We ran r2SCAN on the barium gallium silicide Ba3Ga5Si in P-6m2 and found that its formation enthalpy is -0.6 eV atom⁻¹.
When the lanthanum osmium iridium iodide La2OsIrI in P-6m2 is calculated with r2SCAN+rVV10, the formation enthalpy is -0.9 eV atom⁻¹.
When W (wolfram) is calculated with r2SCAN, the formation enthalpy is 0.0 eV atom⁻¹.
When AuFGd2O3 in P3m1 is calculated with r2SCAN, the formation enthalpy is -3.1 eV atom⁻¹.
Experimentally, Ni2Si (orthorhombic, Pnma) has a formation enthalpy of -0.493 eV/atom (298 K). When Ni2Si in I4/mmm is calculated with PBEsol, the formation enthalpy is -0.4 eV atom⁻¹.
When the hafnium tantalum carbide Hf2TaC3 in P-3m1 is calculated with optB86b-vdW, the formation enthalpy is -1.0 eV atom⁻¹.
We ran r2SCAN on Li4GeO4 (lithium orthogermanate) in Pc and found that its formation enthalpy is -2.0 eV atom⁻¹.
We ran r2SCAN+U on the potassium cobalt bromide K2CoBr4 in P2_1/m and found that its formation enthalpy is -1.5 eV atom⁻¹.